Calculated properties

crystal	symmetry	functional	result
rhombohedral AuAg3Se2	No. 155	DFT (r2SCAN)	elastic tensor component C11 64.7 GPa; elastic tensor component C12 50.8 GPa; elastic tensor component C13 48.2 GPa; elastic tensor component C33 155 GPa; elastic tensor component C44 4.9 GPa; elastic tensor component C14 -1.5 GPa
monoclinic Na2MnSiO4 (sodium manganese orthosilicate)	No. 7	r2SCAN+U and HSE06	elastic tensor component C44 36.2 GPa; elastic tensor component C55 40.0 GPa; elastic tensor component C66 23.7 GPa; elastic tensor component C15 -0.5 GPa; elastic tensor component C25 -1.5 GPa; elastic tensor component C35 0.8 GPa